Q: What does r2SCAN give for orthorhombic La2Mg3Sn4 (#64)?
A: The imaginary part of the dielectric constant due to interband transitions at 0.5 eV is 61, the imaginary part of the dielectric constant due to interband transitions at 0.75 eV is 30, the imaginary part of the dielectric constant due to interband transitions at 1 eV is 28, the imaginary part of the dielectric constant due to interband transitions at 1.25 eV is 26, the imaginary part of the dielectric constant due to interband transitions at 1.5 eV is 24 and the imaginary part of the dielectric constant due to interband transitions at 2 eV is 20.

Task: estimate the HSE06 result for trigonal CsSrIrCl6 (#149).
Answer: computed direct gap Eg^dir 3.87 eV, bandgap calculated with spin–orbit coupling (SOC) 3.60 eV and computed minimum vertical band gap in the presence of SOC 3.60 eV